DFT results

r²SCAN + spin-orbit coupling predicts that C2ErW (space group Pnma, orthorhombic) (remark: The undoped crystal's own electrons and holes change the coefficient by 10 μV/K or more up to 10²¹ per cm³ at 300 K, up to 10²¹ at 600 K and up to 10²¹ at 900 K, and the second set's often at heavier doping and lower temperature too. Those values, of which some even have their sign reversed, hang on the overlap, and on giving electrons and holes the same relaxation time. r2SCAN can close a real gap) has a undoped Seebeck coefficient with scattering by density of states (300 K) of 9 μV/K, a undoped Seebeck coefficient with scattering by density of states (600 K) of 13 μV/K and a undoped Seebeck coefficient with scattering by density of states (900 K) of 11 μV/K.

r²SCAN+rVV10 with HSE06 band edges gives interstitial S (S_i) in molybdenite (molybdenum disulphide) (space group P6_3/mmc, hexagonal) (in the growth that favours it most) (remark: further charges may be stable; The perfect crystal gains by a distortion that a defect or a carrier set off in another calculation, so it is probably unstable at 0 K, and these numbers are for the undistorted form) a formation energy with Fermi level at valence band top (charge 0) of 2.72 eV and a formation energy with Fermi level at valence band top (charge -1) of 4.36 eV.